DFT results

monoclinic IrRu5V4 (C2/m, No. 12) by r2SCAN → elastic constant C11 433 GPa, elastic constant C12 220 GPa, elastic constant C13 192 GPa, elastic constant C22 421 GPa, elastic constant C23 215 GPa, elastic constant C33 451 GPa
AgTeO3 (P21/m) by r2SCAN → elastic constant C46 2.4 GPa
rhombohedral HfMnMg2O6 (R3, No. 146) by r2SCAN+U → elastic constant C15 -9.7 GPa
ilmenite-type MnNaCl3 by r2SCAN+U → elastic constant C11 52.5 GPa, elastic constant C12 25.5 GPa, elastic constant C13 20.9 GPa, elastic constant C33 43.7 GPa, elastic constant C44 13.1 GPa, elastic constant C14 -0.6 GPa
monoclinic V32N3 (P2/m, No. 10) by r2SCAN → elastic constant C46 0.2 GPa
trigonal CrTi3C2As2 (P3m1, No. 156) by r2SCAN → elastic constant C11 264 GPa, elastic constant C12 99.8 GPa, elastic constant C13 119 GPa, elastic constant C33 303 GPa, elastic constant C44 157 GPa, elastic constant C14 1.7 GPa
tetragonal AuCr4V5 (P4/mmm, No. 123) by r2SCAN → elastic constant C11 240 GPa, elastic constant C12 58.5 GPa, elastic constant C13 94.8 GPa, elastic constant C33 242 GPa, elastic constant C44 40.3 GPa, elastic constant C66 54.7 GPa
Ti3Cu2Al (P4/mmm) by r2SCAN → elastic constant C11 208 GPa, elastic constant C12 61.3 GPa, elastic constant C13 107 GPa, elastic constant C33 187 GPa, elastic constant C44 98.2 GPa, elastic constant C66 45.3 GPa
orthorhombic Al5Ru6Cr (Cmmm, No. 65) by r2SCAN → elastic constant C44 120 GPa, elastic constant C55 126 GPa, elastic constant C66 114 GPa
orthorhombic VInO4 by r2SCAN → elastic constant C11 216 GPa, elastic constant C12 69.0 GPa, elastic constant C13 77.4 GPa, elastic constant C22 104 GPa, elastic constant C23 41.8 GPa, elastic constant C33 151 GPa
cubic Co2AgSe4 (Fd-3m, No. 227) by r2SCAN → elastic constant C11 122 GPa, elastic constant C12 77.5 GPa, elastic constant C44 25.2 GPa
monoclinic Nb2Fe4O9 (Cc, No. 9) by r2SCAN+U → elastic constant C44 34.8 GPa, elastic constant C55 41.6 GPa, elastic constant C66 47.4 GPa, elastic constant C15 -14.3 GPa, elastic constant C25 -5.7 GPa, elastic constant C35 -1.5 GPa
monoclinic C8H17BrN2 (P21, No. 4) by r2SCAN+rVV10 → elastic constant C44 6.8 GPa, elastic constant C55 5.0 GPa, elastic constant C66 4.6 GPa, elastic constant C15 -0.5 GPa, elastic constant C25 0.8 GPa, elastic constant C35 -0.1 GPa
clinobarylite (Be2BaSi2O7) by r2SCAN → elastic constant C11 175 GPa, elastic constant C12 54.2 GPa, elastic constant C13 33.7 GPa, elastic constant C22 203 GPa, elastic constant C23 42.5 GPa, elastic constant C33 200 GPa
trigonal RuSrTeO6 (P312, No. 149) by r2SCAN → elastic constant C11 230 GPa, elastic constant C12 121 GPa, elastic constant C13 55.7 GPa, elastic constant C33 107 GPa, elastic constant C44 39.8 GPa, elastic constant C15 -15.2 GPa
rhombohedral Cu2Pt7Y3 (R-3m, No. 166) by r2SCAN → elastic constant C11 283 GPa, elastic constant C12 142 GPa, elastic constant C13 114 GPa, elastic constant C33 281 GPa, elastic constant C44 41.1 GPa, elastic constant C14 15.1 GPa